First-principles data

PBEsol gives cobalt molybdenum silicide (Co₂MoSi₃) (P4̄m2) a lowest zone-center optical phonon frequency (negative if imaginary) of 208.6 1/cm.
PBEsol gives potassium silver antimonide (K₂AgSb) (Cmcm) (under uniaxial strain of -0.75% in the [100] direction) a lowest zone-center optical phonon frequency (negative if imaginary) of 57.51 1/cm, a one-third of the trace of the high-frequency dielectric tensor of 7.569 and a long-wavelength refractive index n∞ averaged over polarisation directions of 2.751.
PBEsol predicts that lithium tin phosphide (LiSnP) (P6₃mc) has a lowest zone-center optical phonon frequency (negative if imaginary) of 67.03 1/cm.
PBEsol gives scandium aluminum nitride (ScAlN₂) (P4/mmm) (external pressure of 6 GPa) a lowest zone-center optical phonon frequency (negative if imaginary) of 219.8 1/cm.